Calculated properties

DFT-r2SCAN predicts that monoclinic Ti<sub>2</sub>Cr<sub>3</sub>Si<sub>4</sub> (P2<sub>1</sub>/c) has a field gradient Vzz (Ti) of 0.57 ×10²¹ V/m², a field gradient's asymmetry (Ti) of 0.57, a quadrupole coupling size (Ti) of 3.42 MHz and a highest NQR line (Ti) of 0.708 MHz.
Experimentally, CuInTe2 (I-42d) has a thermal conductivity of 4.9 W/(m K) (chalcopyrite, 300 K). r2SCAN+rVV10 predicts that CuInTe2 (I-42d) has a lattice thermal conductivity along a at 300 K by the Boltzmann equation in r2SCAN of 8.18 W/(m K), a lattice thermal conductivity along b at 300 K by the Boltzmann equation in r2SCAN of 8.18 W/(m K), a lattice thermal conductivity along c at 300 K by the Boltzmann equation in r2SCAN of 8.02 W/(m K), a free path beyond which half of the heat is carried at 300 K by the Boltzmann equation in r2SCAN of 141.4 nm, a mean lattice thermal conductivity with one isotope of each element at 300 K by the Boltzmann equation in r2SCAN of 8.23 W/(m K) and a share of the heat-carrying phonons' scattering that is by four-phonon collisions at 300 K by the Boltzmann equation in r2SCAN of 18.5 %.
SevenNet-l3i5 (machine-learned potential) predicts that tetragonal Ir<sub>3</sub>Ag<sub>2</sub>Cu<sub>2</sub> (I4mm) has an energy of formation of 0.18 eV/atom.
r2SCAN+rVV10 shifted to the HSE06 gap predicts that monoclinic PdNbI<sub>6</sub> (C2/m) has a computed onset above band gap of 0.05 eV, an onset of direct absorption at 10 per μm of 1.97 eV, a direct absorption at 589 nm of 15 per μm and an efficiency of an ideal solar cell 0.5 μm thick by direct absorption of 30.5 %.
Measurements on Sc2Te3 (Sc2Te3 type, rhombohedral, R-3m) find a density of 5.26 g/cm³ (298 K). Measurements on Sc2Te3 (phase not stated) find a cohesive energy of 4.38 eV per atom (heats of formation). r2SCAN+rVV10 predicts that trigonal Sc<sub>2</sub>Te<sub>3</sub> (P3m1) has a density of 4.68 g/cm³, an energy above competing phases of 214 meV/atom and a cohesive energy of 4.42 eV/atom.
DFT-PBEsol gives monoclinic TiV<sub>3</sub>Co<sub>4</sub>Ge<sub>4</sub> (Pm) an energy of formation of -0.46 eV/atom.
DFT-r2SCAN gives monoclinic Bi<sub>2</sub>TaNbO<sub>8</sub> (P2/c) a hole mass (harmonic mean over directions) of 0.691 m_e.
DFT-r2SCAN predicts that V<sub>O</sub><sup>×</sup> in cubic Y<sub>2</sub>O<sub>3</sub> (at the O-rich extreme) has a unrelaxed formation energy of 7.12 eV and a change of net moment of 0.0 μB.
DFT-r2SCAN predicts that tetragonal BaMg<sub>2</sub>Pt<sub>2</sub> (I4/mmm) has an interband ε2 (3 eV) of 10 and an interband ε2 (5 eV) of 3.8.
DFT-r2SCAN predicts that orthorhombic HfO<sub>2</sub> (Pbcn) has a lowest optical phonon at the zone centre (negative if imaginary) of 104.9 cm⁻¹.
DFT-r2SCAN predicts that the monoclinic Ca<sub>3</sub>Ge<sub>2</sub>P<sub>4</sub> (10-1) surface (P2<sub>1</sub>/c) (outermost layer Ge, subsurface GeP) has a surface energy of 0.59 J/m2.
DFT (LDA) gives rhombohedral Nb<sub>5</sub>W<sub>2</sub> (R-3m) a density of states within about 0.2 eV of the Fermi level of 0.991 states/eV per atom.